Calculated properties

Q: What does DFT (r2SCAN) give for K2Zn3SiAs4 [C222]?
A: The cell volume V is 467.0 Å³ and the number of formula units Z is 2.

Task: estimate the DFT (PBEsol) result for Sc3Ru3BP2 [P-62m].
Answer: volume of the conventional unit cell (Z = 1) 123.9 Å³

Task: estimate the DFT (PBE) result for MgZnTe2 [R3m].
Answer: unit cell volume (hexagonal axes) 382.3 Å³ and number of formula units Z 3

Q: What does HSE06+D3 give for TaS2Br2 [P-1]?
A: The volume of the unit cell (10 atoms) is 230.9 Å³.

Q: What does DFT (r2SCAN) give for BaLa2TiO6 [C2/m]?
A: The unit cell volume (20 atoms) is 310.8 Å³.

Task: estimate the optPBE-vdW result for Cu3YAl2O6 [C2/m].
Answer: volume of the conventional unit cell 286.1 Å³, number of atoms in the cell 24 and volume per atom 11.92 Å³

Q: What does DFT (r2SCAN) give for rock-salt ZrC [Fm-3m]?
A: The unit-cell volume (Z = 4) is 104.6 Å³.

Q: What does DFT (PBEsol) give for NaBiS2 [R-3m]?
A: The unit cell volume (hexagonal axes, 12 atoms) is 281.2 Å³.

Task: estimate the DFT (r2SCAN) result for W4O11 [P2/c].
Answer: unit-cell volume (30 atoms) 429.9 Å³

Task: estimate the MACE-MPA-0 (machine-learned potential) result for Bi2RuFeO6 [C2/m].
Answer: volume of the unit cell 261.4 Å³ and number of formula units Z 2

Task: estimate the PET-OMAD-S (machine-learned potential) result for W3Mo5 [C2].
Answer: volume of the unit cell 247.6 Å³, number of formula units Z 2 and volume per atom 15.47 Å³

Task: estimate the hybrid DFT (HSE06) result for KFeF6 [R-3m].
Answer: unit cell volume (hexagonal axes, Z = 3) 358.1 Å³

Q: What does optB88-vdW give for NaCl-type LaAs?
A: The unit-cell volume (8 atoms) is 239.3 Å³.

Task: estimate the DFT (PBE) result for GeHf2O6 [C2].
Answer: cell volume V (Z = 2) 380.2 Å³

Task: estimate the r²SCAN+rVV10 result for NiTe2 [Pa-3].
Answer: cell volume 257.0 Å³ and number of atoms in the cell 12

Task: estimate the DFT (PBEsol) result for Ga3AsSb2 [P3m1].
Answer: unit cell volume (12 atoms) 318.7 Å³ and volume per atom 26.56 Å³